Computed values

## cubic Mn₂Cm₂O₇ (space group Fd3̄m)
r2SCAN+U results
size of the spin moment per manganese atom with spin-orbit interaction included: 2.92 Bohr magnetons
Cm-site μ_spin magnitude (incl. SO coupling): 5.97 Bohr magnetons
total spin magnetization with SOC: 19.65 μB per formula unit

## monoclinic TaVMo₂ (space group C2/m)
BEEF-vdW results
atomic volume: 15.9 Å³/atom

## (001) orthorhombic Y₆Rh₅Ga surface (space group Immm), 21.7 Å slab
HSE results
density of states within about 0.2 eV of the Fermi energy: 0.484 states/eV per atom

## monoclinic Ba₂Ca₂IBr₇ (space group Cm)
r2SCAN+D3(BJ) results
average of the 6 shortest interatomic distances from the Ba site: 3.218 Å